{"compound": "LaCo", "space_group": "R-3m, #166", "method": "DFT-r2SCAN", "magnetic moment [μB/atom]": 0.98}
{"compound": "Co3NiSi8", "space_group": "Pm-3m, #221", "method": "PET-OMAD-S (machine-learned potential)", "volume [Å³/atom]": 12.6}
{"compound": "Ti3Fe4Pd2Ga3", "space_group": "P-3m1, #164", "system": "double counting: fixed, kelvin: 600", "method": "PBEsol+DMFT at 600 K with a fixed double counting, paramagnetic", "paramagnet's gap by DMFT [eV]": 0.0, "mass enhancement by DMFT": 1.7, "electronic heat capacity coefficient γ by DMFT, per formula unit [mJ/(mol K²)]": 35.3, "paramagnet's largest lasting local moment along one axis by DMFT [μB]": 0.6, "largest instantaneous local moment along one axis by DMFT [μB]": 1.84}
{"compound": "MgPbSe2", "space_group": "P4/mmm", "method": "DFT-r2SCAN", "density [g/cm³]": 6.303, "mean distance to the nearest neighbour [Å]": 2.947, "mean distance from Pb to its 6 nearest neighbours [Å]": 2.949, "mean distance from Mg to its 6 nearest neighbours [Å]": 2.949}
{"compound": "Pb2SnTiO6", "space_group": "I4mm, #107", "method": "AM05", "formation energy [eV/atom]": -1.87}
{"compound": "YScBr6", "space_group": "R3, #146", "method": "DFT-HSE06", "computed band gap [eV]": 4.51}
{"compound": "In", "space_group": "I4/mmm, #139", "system": "under uniaxial strain of +2% in the [100] direction", "expt.": "unstrained In (I4/mmm): resistivity 8 μΩ cm (293 K, bulk metal)", "method": "DFT-PBEsol", "resistivity at 300 K [μΩ cm]": 8.0}
{"compound": "Co3Au5Ga4", "space_group": "P4/mmm, #123", "method": "DFT-r2SCAN", "magnetic moment [μB/atom]": 0.08}
{"compound": "rutile CoF2", "expt.": "Curie-Weiss temperature -52.7 K (rutile, magnetic susceptibility)", "method": "r²SCAN+rVV10 fit to orders", "magnon bandwidth by the fit to orders [meV]": 10, "Curie-Weiss temperature by the fit to orders [K]": -75, "magnon speed by the fit to orders [km/s]": 3.2}
{"compound": "RbKO", "space_group": "Pnma, #62", "method": "DFT-HSE06", "computed least direct gap [eV]": 3.75}
{"compound": "Ge7Si5", "space_group": "P31m, #157", "method": "r²SCAN+rVV10", "magnetic moment [μB/atom]": 0.00}
{"compound": "BaGeO2(OH)2", "space_group": "Fdd2, #43", "method": "DFT-HSE06", "computed band gap [eV]": 5.77}
{"compound": "Si: silicon with 3 B added and 4 Si removed, in charge state −2, structure 8db2bb", "method": "DFT-r2SCAN", "energy from the start [eV]": -0.26}
{"compound": "WSi3C4", "space_group": "P3m1, #156", "method": "DFT-PBEsol", "volume [Å³/atom]": 10.9}
{"compound": "Hf2Ti2C3N", "space_group": "R-3m", "system": "+3% uniaxial strain along [0001]", "method": "DFT-PBE", "lattice constant a [Å]": 3.161, "lattice constant c [Å]": 31.71, "density [g/cm³]": 9.127, "mean distance to the nearest neighbour [Å]": 2.235, "shortest distance from Hf to its first shell of neighbours [Å]": 2.236, "longest distance from Hf to its first shell of neighbours [Å]": 2.323}
{"compound": "MoP2O7", "space_group": "C2", "system": "double counting: following, kelvin: 600", "method": "PBEsol+DMFT at 600 K", "magnetic ions' share of the states at the poorer edge of the gap by DMFT, taken as 0 if there is no gap or a wide band sets it [%]": 78}